{"formula": "Al8 C2 O1 S7", "sg": "Cm", "xc": "evGW0@r²SCAN", "calculated band gap [eV]": 3.65}